Computed values

compound  space group  functional  result
TiVGaGeC  Pnma  r2SCAN  volume of the conventional unit cell 274.0 Å³; number of formula units Z 4
TiF  R-3m  HSE06+D3(BJ)  volume of the conventional unit cell (hexagonal axes, 12 atoms) 149.5 Å³